Task: estimate the DFT (r2SCAN) result for Cs1 H1 O5 Si2 (Pnma, No. 62).
Answer: cell volume V (Z = 4) 567.0 Å³

Q: What does DFT (r2SCAN) give for rhombohedral BaTiO3?
A: The volume of the unit cell (hexagonal axes, Z = 3) is 195.4 Å³ and the volume per atom is 13.02 Å³.

Q: What does r2SCAN+U give for As1 C1 Cs2 Mn1 O7 (P21/m, No. 11)?
A: The volume of the conventional unit cell is 457.2 Å³ and the number of formula units Z is 2.

Task: estimate the HSE12 result for Nb1 Os1 Sb1 (F-43m, No. 216).
Answer: cell volume V 232.7 Å³, number of atoms in the cell 12 and volume per atom 19.40 Å³

Q: What does DFT (r2SCAN) give for As1 Cd1 P1 Si1 (I212121, No. 24)?
A: The unit cell volume (Z = 4) is 360.7 Å³.

Q: What does LDA+U give for EuSb2O4I (P4/mmm)?
A: The unit cell volume (Z = 1) is 133.9 Å³.

Q: What does hybrid DFT (HSE06) give for Pd6 Ta1 W1 (Cmmm, No. 65)?
A: The volume of the unit cell is 237.7 Å³ and the number of atoms in the cell is 16.

Task: estimate the r2SCAN+rVV10 result for Cs1 F6 Ta1 (R-3, No. 148).
Answer: conventional cell volume (hexagonal axes) 411.6 Å³ and number of atoms in the cell 24

Task: estimate the r2SCAN+rVV10 result for Bi4 Ca1 La1 Y2 (P2/m, No. 10).
Answer: unit cell volume (Z = 1) 265.0 Å³

Q: What does DFT (LDA) give for Al2 S4 Sr1 (I422, No. 97)?
A: The cell volume V (14 atoms) is 308.5 Å³.

Task: estimate the DFT (LDA) result for Se1 Zn1 (P6422, No. 181).
Answer: conventional cell volume (Z = 3) 118.3 Å³

Task: estimate the DFT (r2SCAN) result for H2 Mg2 Pd1 (I4/mmm, No. 139).
Answer: volume of the unit cell 114.7 Å³ and number of atoms in the cell 10

Q: What does MACE-MPA-0 (machine-learned potential) give for FeIr4Cd3 (P4/mmm)?
A: The unit-cell volume is 129.3 Å³ and the number of atoms in the cell is 8.

Task: estimate the MACE-MPA-0 (machine-learned potential) result for Lu2CuAl3 (P3m1).
Answer: unit cell volume 115.6 Å³ and number of formula units Z 1

Q: What does HSEsol give for CdIn4I4Br2 (P4/mnc)?
A: The volume of the conventional unit cell is 731.9 Å³ and the number of formula units Z is 2.

Q: What does PET-OMAD-S (machine-learned potential) give for zinc-blende SiGe?
A: The unit cell volume (8 atoms) is 169.6 Å³.

Q: What does DFT (PBEsol) give for half-Heusler ZrIrAs?
A: The unit-cell volume is 225.9 Å³, the number of formula units Z is 4 and the volume per atom is 18.82 Å³.

Q: What does DFT (r2SCAN) give for N1 Zr1 (P63/mmc, No. 194)?
A: The volume of the conventional unit cell is 48.27 Å³ and the number of atoms in the cell is 4.

Q: What does DFT (PBE) give for LuNi (P63/mmc)?
A: The unit cell volume (4 atoms) is 79.08 Å³.

Q: What does SevenNet-l3i5 (machine-learned potential) give for Al2 N7 Sc2 Y3 (I4/mmm, No. 139)?
A: The volume of the unit cell is 349.3 Å³ and the number of formula units Z is 2.

Q: What does PET-OMat-S (machine-learned potential) give for Ge2 Hg3 Mg1 Se8 (C2, No. 5)?
A: The unit cell volume is 782.6 Å³ and the number of atoms in the cell is 28.

Task: estimate the DFT (PBEsol) result for In1 Mg1 (P4/mmm, No. 123).
Answer: unit cell volume 45.01 Å³ and number of atoms in the cell 2

Q: What does r2SCAN-L give for Ca2 Cd1 O6 Te1 (R3, No. 146)?
A: The unit cell volume (hexagonal axes, Z = 3) is 400.4 Å³.

Task: estimate the DFT (PBEsol) result for C2 Mo1 Sc1 (R-3m, No. 166).
Answer: cell volume (hexagonal axes) 130.0 Å³ and number of formula units Z 3